Cu13Pd3 (space group Amm2)
functional: r2SCAN, quasi-harmonic to first order, at constant pressure, with the electrons' part, if any
heat capacity at constant pressure at 300 K (r2SCAN): 392 J/(mol K)

MgPRu (space group Pnma)
functional: r2SCAN, quasi-harmonic to first order, at constant pressure, with the electrons' part, if any
heat capacity at constant pressure at 300 K (r2SCAN): 68.4 J/(mol K)

Sc3CBi (space group Pm-3m)
functional: r2SCAN, quasi-harmonic to first order, at constant pressure, with the electrons' part, if any
heat capacity at constant pressure at 300 K (r2SCAN): 114.5 J/(mol K)

Ni4P2Ti (space group P4_2/mnm)
functional: r2SCAN, quasi-harmonic to first order, at constant pressure, with the electrons' part, if any
heat capacity at constant pressure at 300 K (r2SCAN): 162.4 J/(mol K)

Y5BiTe5 (space group C2/m)
functional: r2SCAN+rVV10, quasi-harmonic to first order, at constant pressure, with the electrons' part, if any
heat capacity at constant pressure at 300 K (r2SCAN): 273 J/(mol K)

CrO6V2Zr (space group R3)
functional: r2SCAN, quasi-harmonic to first order, at constant pressure, with the electrons' part, if any
heat capacity at constant pressure at 300 K (r2SCAN): 191 J/(mol K)

DyMg (space group Pm-3m)
functional: r2SCAN, quasi-harmonic to first order, at constant pressure, with the electrons' part, if any
heat capacity at constant pressure at 300 K (r2SCAN): 49.8 J/(mol K)

orthorhombic InO4V
functional: r2SCAN, quasi-harmonic to first order, at constant pressure, with the electrons' part, if any
heat capacity at constant pressure at 300 K (r2SCAN): 110.4 J/(mol K)

NdAg2Ge2 (space group I4/mmm)
functional: r2SCAN, quasi-harmonic to first order, at constant pressure, with the electrons' part, if any
heat capacity at constant pressure at 300 K (r2SCAN): 125.0 J/(mol K)

double perovskite Ba2DyO6Re
functional: r2SCAN, quasi-harmonic to first order, at constant pressure, with the electrons' part, if any
heat capacity at constant pressure at 300 K (r2SCAN): 217 J/(mol K)

MnCu3 (space group P63/mmc)
functional: r2SCAN, quasi-harmonic to first order, at constant pressure, with the electrons' part, if any
heat capacity at constant pressure at 300 K (r2SCAN): 98.0 J/(mol K)

chalcopyrite As2SiZn
functional: r2SCAN, quasi-harmonic to first order, at constant pressure, with the electrons' part, if any
heat capacity at constant pressure at 300 K (r2SCAN): 90.4 J/(mol K)